MgCdS2 (space group Pna2_1, #33) by r2SCAN -> unit cell volume 383.8 Å³, number of formula units Z 4
Cu2AuSn2 (space group P3m1, #156) by PBEsol -> unit cell volume 91.12 Å³, number of formula units Z 1
Hf5Fe4Au (space group P4/mmm, #123) by MACE-MPA-0 (machine-learned potential) -> unit cell volume 163.1 Å³, number of atoms in the cell 10
hexagonal ZrO (space group P-62m) by PBEsol -> unit cell volume 75.50 Å³, number of formula units Z 3
CuAu-ordered Ga2PAs (space group P-4m2, #115) by revTPSS -> unit cell volume 86.12 Å³, number of atoms in the cell 4
Hf3Ir2RhAl3 (space group P-62m, #189) by PBEsol -> unit cell volume 150.1 Å³, number of atoms in the cell 9, volume per atom 16.68 Å³
La3Rh6Ge5 (space group Pmmn, #59) by r2SCAN -> unit cell volume 533.1 Å³, number of formula units Z 2
HfGa7 (space group Fm-3m, #225) by r2SCAN -> unit cell volume (Z = 4) 555.8 Å³
Mg6IrO8 (space group Fm-3m) by r2SCAN -> unit cell volume 604.2 Å³, number of formula units Z 4
In2PAs (space group Pm, #6) by PBEsol -> unit cell volume 321.4 Å³, number of formula units Z 3
Ta4InAlC2 (space group P-6m2, #187) by PBE -> unit cell volume (8 atoms) 120.9 Å³
Nb2MnAu9 (space group P4/mmm) by PBEsol -> unit cell volume 205.5 Å³, number of atoms in the cell 12
NbNi (space group R-3m, #166) by LDA -> unit cell volume (hexagonal axes) 82.40 Å³, number of atoms in the cell 6, volume per atom 13.73 Å³
In5As3PSb (space group P1, #1) by PBEsol -> unit cell volume 286.0 Å³, number of formula units Z 1
In7Pa3O18 (space group P-1, #2) by r2SCAN -> unit cell volume (28 atoms) 367.6 Å³
Ca4SnTe5 (space group I4/mmm, #139) by HSE06 -> unit cell volume (Z = 2) 649.8 Å³
Au3Ge (space group Pm-3m) by r2SCAN -> unit cell volume (Z = 1) 71.37 Å³
Mg6La4AgAu (space group Fmm2, #42) by HSEsol -> unit cell volume (48 atoms) 1260 Å³, volume per atom 26.25 Å³
Ba4Ti3Si3O16 (space group Cm, #8) by r2SCAN -> unit cell volume (52 atoms) 787.3 Å³
Rb2PtH4 (space group P4_2/mnm, #136) by r2SCAN -> unit cell volume 289.9 Å³, number of formula units Z 2, volume per atom 20.71 Å³
GeCSi6 (space group Pm) by PBEsol -> unit cell volume (Z = 2) 278.8 Å³
21R-SiC (space group R3m, #160) by PET-OMat-S (machine-learned potential) -> unit cell volume (hexagonal axes) 440.4 Å³, number of atoms in the cell 42
Pu2AsS (space group R-3m, #166) by r2SCAN -> unit cell volume (hexagonal axes, Z = 3) 290.4 Å³
Sr4Hg3Ga (space group Pmm2, #25) by PET-MAD-S 1.6 (machine-learned potential) -> unit cell volume (Z = 1) 264.0 Å³, volume per atom 33.00 Å³